r2SCAN meta-GGA predicts that Au₂GaZn (C2/c, no. 15) has a Ga quadrupolar coupling constant CQ (absolute value) of 20.7 MHz and a highest ν_NQR(Ga) of 10.4 MHz.

r²SCAN+U gives BaBr₈In₂U (P2/m, no. 10) a magnitude of the U spin magnetic moment with spin-orbit coupling of 1.86 μB and a net spin moment μS from a spin-orbit calculation of 1.91 μB per formula unit.

r²SCAN+rVV10 gives C₂₀H₁₂Ag₂O₄ (C2/c, no. 15) a mean atoms-in-molecules (AIM) charge on Ag of 0.66 e, a mean atoms-in-molecules (AIM) charge on H of 0.05 e, a mean atoms-in-molecules (AIM) charge on C of 0.15 e and a mean atoms-in-molecules (AIM) charge on O of -1.22 e.

r2SCAN meta-GGA predicts that InPd₂Zn₃ (P6/mmm, no. 191) (remark: metallic, and in good metals electrons carry most of the heat) has a bulk/shear modulus ratio of 3.68, a longitudinal speed of sound of 4.20 km s⁻¹, a transverse elastic wave velocity vt of 1.88 km s⁻¹, an average speed of sound of 2.12 km s⁻¹, a T_Debye of 249 K and a minimum lattice thermal conductivity κ_min of 0.69 W/(m K).

DFT (PBEsol) gives SSeY₂ (R3m, no. 160) a B0 of 93 GPa.

r2SCAN meta-GGA predicts that the (201) surface of AuBe (P213) has a specific surface energy of 1.30 J m⁻².

r2SCAN meta-GGA gives CdCu₂Se₄Si (I4̄2m, no. 121) (at 300 K) a 50% quantile of the κL-weighted phonon frequency distribution of 26 cm-1 and a 90% quantile of the κL-weighted phonon frequency distribution of 57 cm-1.

r2SCAN meta-GGA predicts that the (101̄1) facet of Ge₂O₆Pb (P3̄1m, no. 162) has a valence band maximum below the vacuum level of 7.64 eV.